Calculated properties

compound	space group	theory	remark	formation energy from the elements [eV per atom]
WTi5	C2/m	PBEsol	-	0.02
orthorhombic NiCu2F5	Cmcm	r²SCAN+U	-	-1.78
stannite CoCu2GeSe4	-	HSE06	doubtful: it includes the strain energy of another functional's geometry	-0.42
monoclinic IrClBr3	Cc	r²SCAN	doubtful: it includes the strain energy of another functional's geometry	-0.47
monoclinic In4Li3RbH4	Pm	PBEsol	-	-0.09
trigonal ScHgCsCl6	P312	r²SCAN+rVV10	-	-1.92
monoclinic Rh2Y3La2	C2/m	r²SCAN	-	-0.56
hexagonal Al3Cu2IrSc3	P-62m	MACE-MPA-0 (machine-learned potential)	-	-0.63
Sr2ZrSnO6	P21/c	r²SCAN	-	-3.05
tetragonal Al6TaZr	P4/mmm	r²SCAN	-	-0.43
monoclinic MnCr3As4	P2/m	r²SCAN	-	-0.42
C14H8O4	P21/c	r²SCAN+rVV10	-	-0.28